DFT results

[DFT-r2SCAN] Ti2NbMo (space group C2/m, monoclinic): resistivity times mean free path along worst axis = 14.8 ×10⁻¹⁶ Ω m²
[r2SCAN+rVV10] NH4La(C2O4)(SO4)·H2O (space group P21/c, monoclinic): mean Bader basin volume (N) = 14.7 Å³, mean Bader basin volume (H) = 2.4 Å³, mean Bader basin volume (La) = 17.9 Å³, mean Bader basin volume (C) = 4.5 Å³, mean Bader basin volume (S) = 3.5 Å³, mean Bader basin volume (O) = 16.0 Å³
[DFT-r2SCAN] Zr5RuCu4 (space group P4/mmm): wavelength (dip in reflectance) = 390 nm, reflectance (dip in reflectance) = 39 %
[WC] HfNbAu (space group P4/nmm, tetragonal): density of states within about 0.4 eV of the Fermi level = 0.778 states/eV per atom
[HSE06+SOC] KCu3Te2 (space group C2/m, monoclinic): undoped conductivity over relaxation time (900 K) = 0.0027 ×10¹⁸ per Ω m s
[DFT-HSE06] C4H8Br2CdO4Pb2 (space group P-1, triclinic): computed band gap = 4.31 eV
[DFT-PBEsol] HfSe2 (space group P42/nmc): volume = 23.0 Å³ per atom
[DFT-r2SCAN] MgPbS2 (space group Pmc21, orthorhombic): computed band gap = 2.13 eV
[DFT-r2SCAN] Y2Ga2Al (space group P4/mbm): field gradient Vzz (Y) = -5.70 ×10²¹ V/m², field gradient's asymmetry (Y) = 0.65, field gradient Vzz (Ga) = -7.74 ×10²¹ V/m², field gradient's asymmetry (Ga) = 0.61, quadrupole coupling size (Ga) = 32.0 MHz, highest NQR line (Ga) = 16.9 MHz
[DFT-r2SCAN] YZn3As3 (space group Ama2, orthorhombic): band centre from the valence band top (filled shells, As 4p) = -3.07 eV
[DFT-HSE06] B2SbAs (space group P-4m2): computed band gap = 1.41 eV
[DFT-PBEsol] KH3N3C3O3Cl (space group R3m, rhombohedral) (remark: doubtful: it relaxed to a cell whose proportions differ from the given one's by over 8%): volume = 16.5 Å³ per atom